First-principles data

With DFT (r2SCAN), we obtain for TaSrO2 in C2/m a cell volume of 106.9 Å³, a number of formula units Z of 2 and a volume per atom of 13.36 Å³.
Calculations on Ru3TiO6 in P21/c with r2SCAN+U yield a cell volume V of 865.6 Å³ and a number of formula units Z of 8.
With DFT (r2SCAN), we obtain for V3MoRu12 in Imm2 a unit cell volume (Z = 2) of 435.1 Å³.
With MACE-MPA-0+D3(BJ) (machine-learned potential), we obtain for MgSnGe2N4 in Cm a unit-cell volume (16 atoms) of 212.4 Å³.
With DFT (PBEsol), we obtain for PuNaKCl6 in Cm a unit cell volume of 518.6 Å³ and a number of atoms in the cell of 18.
With DFT (r2SCAN), we obtain for CuRh3Zr2 in P-3m1 a unit cell volume (Z = 1) of 95.10 Å³.
Calculations on Cu9V4O18Cl2 in P-1 with r2SCAN+U yield a unit-cell volume (Z = 1) of 443.2 Å³.
With DFT (r2SCAN), we obtain for Ga2AuRuLa in P4/nmm a cell volume of 200.4 Å³ and a number of formula units Z of 2.
With r2SCAN+rVV10, we obtain for C25H24AgN8O3P in P1 a cell volume V (Z = 1) of 635.5 Å³ and a volume per atom of 10.25 Å³.
Calculations on MoTaN2 in P-3m1 with SevenNet-l3i5 (machine-learned potential) yield a cell volume V (4 atoms) of 43.66 Å³.
With DFT (r2SCAN), we obtain for Cr2F5 in C2/c a cell volume V (28 atoms) of 357.3 Å³ and a volume per atom of 12.76 Å³.
With DFT (PBE), we obtain for Li3AuB4C4 in P2/m a volume of the unit cell of 104.0 Å³ and a number of atoms in the cell of 12.
Calculations on SnPbO2 in P4mm with rev-vdW-DF2 yield a conventional cell volume of 75.89 Å³, a number of formula units Z of 1 and a volume per atom of 18.97 Å³.
Calculations on Ti2Ge in I4/mcm with DFT (PBEsol) yield a unit cell volume of 189.4 Å³ and a number of atoms in the cell of 12.
With PET-OMat-S (machine-learned potential), we obtain for ZrS (zirconium monosulfide) in P63/mmc a unit cell volume of 70.80 Å³, a number of formula units Z of 2 and a volume per atom of 17.70 Å³.
Calculations on gamma-aluminum hydride with DFT (PBEsol) yield a volume of the conventional unit cell (24 atoms) of 227.6 Å³.
With DFT (PBEsol), we obtain for MoReO6 in Pmm2 a conventional cell volume of 108.1 Å³, a number of atoms in the cell of 8 and a volume per atom of 13.51 Å³.
Calculations on WGd6O12 in R-3 with hybrid DFT (HSE06) yield a unit cell volume (hexagonal axes) of 803.7 Å³ and a number of atoms in the cell of 57.
With DFT (PBEsol), we obtain for CuAu3La4 in Pmm2 a cell volume (Z = 1) of 208.0 Å³ and a volume per atom of 26.00 Å³.
Calculations on LiAlO2 (lithium aluminate) in R-3m with MACE-MPA-0 (machine-learned potential) yield a unit cell volume (hexagonal axes, 12 atoms) of 120.5 Å³ and a volume per atom of 10.04 Å³.
With DFT (r2SCAN), we obtain for MnLi2H4 in I4/mmm a cell volume V (Z = 2) of 127.8 Å³.
With r2SCAN+rVV10, we obtain for AsN2Se2 in C2/m a conventional cell volume (Z = 2) of 224.1 Å³.
With DFT (r2SCAN), we obtain for Cr2AcKO8 in P-3m1 a cell volume V of 232.9 Å³ and a number of formula units Z of 1.
Calculations on Cd in Fm-3m with DFT (r2SCAN) yield a unit cell volume of 86.84 Å³ and a number of atoms in the cell of 4.